{"compound": "tetragonal Be₄Al₃B₄ (beryllium aluminum boride)", "space_group": "I4/mmm", "method": "PBEsol, harmonic, at constant volume", "PBEsol harmonic phonon heat capacity CV at 298 K [J/(mol K)]": 183}